First-principles data

r2SCAN+U predicts that monoclinic KMnPO3F3 (space group No. 14) (evaluated at temperature T = 300 K) has a median MFP of heat-carrying phonons of 7.5 nm, a median speed of heat-carrying phonons of 2.4 km/s and a median lifetime of the phonons responsible for heat conduction of 2.8 ps.

r2SCAN+rVV10 with HSE06 band edges gives F-43m InAs(110) on Ibam SiSe2(010) a VBO (film − the substrate) of 1.38 eV and a CBO (film − the substrate) of -0.98 eV.

r2SCAN+U predicts that BiMn6O8(PO4) (space group F-43m) has an ε2 at 3 eV excluding the intraband (Drude) term of 2.4 and an ε2 at 5 eV excluding the intraband (Drude) term of 3.1.

r²SCAN gives orthorhombic K2YNb5O15 (space group No. 65) a Bader volume averaged over K sites of 19.1 Å3, a Bader volume averaged over Y sites of 12.0 Å3, a Bader volume averaged over Nb sites of 9.0 Å3 and a Bader volume averaged over O sites of 14.2 Å3.

r²SCAN predicts that monoclinic CrRh2Se4 (space group No. 12) has a bulk modulus B0 of 77 GPa.

PET-OMAD-S (machine-learned potential) predicts that tetragonal B2NP (space group No. 115) has a lowest optical-branch frequency at the BZ center (negative for an imaginary mode) of 276.0 cm^-1, an isotropic average of the lattice thermal conductivity tensor at room temperature of 89.20 W/m·K, a lattice thermal conductivity perpendicular to the c axis at room temperature of 92.16 W/m·K, a lattice thermal conductivity in the c direction at room temperature of 83.28 W/m·K and a mean phonon thermal conductivity κph at room temperature, excluding phonon-isotope scattering of 94.67 W/m·K.

r²SCAN predicts that monoclinic PtIn2 (space group No. 12) has a calculated band gap Eg of 0.00 eV.

r2SCAN+rVV10 predicts that monoclinic NpHI2 (space group No. 8) has a hole DOS effective mass of 20 m_0, a Nv at room temperature of 2.2e+21 per cm³ and a splitting between the top valence band and the next same-spin band of 0.00 eV.

DFT-LDA gives trigonal VPtS4 (space group No. 164) a highest spin moment of any atom of 0.915 μ_B.

r²SCAN gives tetragonal Li4SrIn8 (space group No. 139) a spectral extent of optical hyperbolicity of 0.00 eV and a mean imaginary dielectric constant ε₂ due to interband transitions at wavelengths of 800 to 2500 nm of 57.

rVV10 gives a sheet of BiIn3Te6 (space group P21/m) (2 layers) an energy of cleavage of 0.44 J/m^2.

r²SCAN gives cubic Li9NS3 (space group No. 221) a phonon free energy Fph(50 K) of 61 meV per atom, a phonon free energy Fph(100 K) of 60 meV per atom, a phonon free energy Fph(200 K) of 53 meV per atom, a phonon free energy Fph(298 K) of 38 meV per atom, a phonon free energy Fph(600 K) of -46 meV per atom and a phonon free energy Fph(1000 K) of -214 meV per atom.